Simulation summary

Q: What does DFT (PBEsol) give for AlGaP$_2$O$_8$ [C2]?
A: The unit-cell volume is 352.3 Å³ and the number of formula units Z is 2.